Computed values

- olivine YNaGeO4, at T = 600 K: r2SCAN meta-GGA phonon frequency below which 50% of the heat is carried for a grain size of 100 nm 77 1/cm, phonon frequency below which 90% of the heat is carried for a grain size of 100 nm 219 1/cm
- Mn2HTeBr (space group C2): r²SCAN+rVV10 theoretical density 4.57 g/cc, formation energy ΔE_cp relative to the most competing phases 175 meV atom⁻¹, cohesive energy 3.09 eV per atom
- hafnium zirconium copper germanide (HfZrCu2Ge4) (space group #99): r2SCAN meta-GGA intraband plasma frequency 4.60 eV, √⟨v_F²⟩ 5.89 ×10⁵ m/s, ρλ 14.6 ×10⁻¹⁶ Ω m², lowest Drude plasma frequency 3.65 eV, largest principal value of ω_p 5.01 eV, ρλ product along the best axis 12.6 ×10⁻¹⁶ Ω m²
- cesium sodium magnesium arsenide (CsNaMg2As2) (space group #99): HSE06 hybrid DFT calculated band gap E_g 1.42 eV
- Sc2(CHN2)(CH2O2N)(OH)2F2 (space group #1): HSE06 hybrid DFT calculated band gap E_g 4.99 eV
- P63mc CdSe(10-10) on Pnnm OsSb2(101): r²SCAN+rVV10 with HSE06 band edges VBO (CdSe relative to OsSb2) -0.927 eV, CBO (CdSe relative to OsSb2) -0.355 eV
- Nd2Tb4O8(O2) (space group P21/c): r²SCAN+rVV10 volume 14.9 Å3/atom
- MgScCu2 intermetallic (space group #225): SevenNet-l3i5 (machine-learned potential) min. optical phonon freq. at Γ (imag. as negative) 113.6 1/cm
- KTl2CrF6 (space group Fm-3m): r²SCAN+U volume 17.1 Å3/atom
- LiNbO3-type zinc metagermanate (space group #161), at T = 300 K: r2SCAN meta-GGA κ_L along a 10 W/m·K, phonon thermal conductivity along b 10 W/m·K, lattice thermal conductivity κ_l in the c direction 11 W/m·K
- GaB2N2P (space group #119), under 6 GPa: r2SCAN meta-GGA volume 9.4 Å3/atom
- a-In23.8Zn20.3O55.9: r2SCAN meta-GGA (remark: a learned potential made the glass) static k value 14.620
- silver ferricyanide (Ag3Fe(CN)6) (space group #162): r2SCAN meta-GGA average on-site harmonic force constant for silver 133 N/m, average on-site harmonic force constant for iron 518 N/m, average on-site harmonic force constant for carbon 721 N/m, average on-site harmonic force constant for nitrogen 678 N/m
- Ru2MnGa intermetallic (space group #123): r2SCAN meta-GGA unsigned quadrupole coupling constant (QCC) of Mn 7.63 MHz, Mn NQR frequency ν_NQR (highest line) 2.29 MHz, electric field gradient (EFG) V_zz at gallium nuclei -2.44 ×10²¹ V/m², asymmetry parameter of the electric field gradient at Ga 0.00, unsigned quadrupole coupling constant (QCC) of Ga 10.1 MHz, Ga NQR frequency ν_NQR (highest line) 5.05 MHz
- Sr4H3F5 (space group #215): r2SCAN meta-GGA calculated band gap E_g 5.13 eV
- calcium copper sulfide (CaCu2S2) (space group #164), point defect Cl_S, under the most favorable growth conditions for the defect: r²SCAN with HSE06 band edges (remark: further charges may be stable) formation energy at the VBM for charge state +1 0.41 eV, formation energy at the VBM for charge state -1 5.17 eV
- La2Pd5Si2 (space group P4/mmm): r2SCAN meta-GGA absorption cross section per particle volume (C_abs/V) for a small sphere immersed in water, 400 to 700 nm 19 μm²/μm³, absorption cross section per particle volume (C_abs/V) for a small sphere immersed in water, 700 to 1350 nm 4.8 μm²/μm³
- potassium silver aluminum bromide (KAgAl2Br8) (space group #147): r²SCAN+rVV10 energy separation ΔE to the next valence band 0.00 eV
- magnesium beryllium zinc sulfide (MgBeZn4S6) (space group #8), +2% strain applied along the [100] axis: G0W0+BSE refractive index n at 589 nm with electron-hole interaction 2.412
- half-Heusler GaLiSi: r2SCAN meta-GGA average electron effective mass 0.30 m₀
- potassium hafnium selenide (K2HfSe3) (space group #12), (010)-oriented surface: r²SCAN+rVV10 γ_surf 0.49 J/m²
- LiY3O3N (space group Pm-3m): a search for other structures (r²SCAN, from learned potentials' guesses) energy above this phase of the most stable alternative polymorph from a structure search 0.0 meV atom⁻¹
- permingeatite (Cu3SbSe4): r²SCAN + spin-orbit coupling (remark: The undoped crystal's own electrons and holes change the coefficient by 10 μV/K or more up to 10²¹ per cm³ at 300 K, up to 10²¹ at 600 K and up to 10²¹ at 900 K, and the second set's often at heavier doping and lower temperature too. Those values hang on the overlap, and on giving electrons and holes the same relaxation time. r2SCAN can close a real gap. HSE06 gives these bands no gap) ratio of a-axis electrical conductivity to relaxation time at 300 K without doping 68 ×10¹⁸ per Ω m s, ratio of a-axis electrical conductivity to relaxation time at 600 K without doping 71 ×10¹⁸ per Ω m s, ratio of a-axis electrical conductivity to relaxation time at 900 K without doping 77 ×10¹⁸ per Ω m s, undoped electrical conductivity over relaxation time along the c axis at 300 K 42 ×10¹⁸ per Ω m s, undoped electrical conductivity over relaxation time along the c axis at 600 K 43 ×10¹⁸ per Ω m s, undoped electrical conductivity over relaxation time along the c axis at 900 K 47 ×10¹⁸ per Ω m s
- FeCo3 (space group Immm): r2SCAN meta-GGA density of states at the Fermi energy 0.71 per eV per atom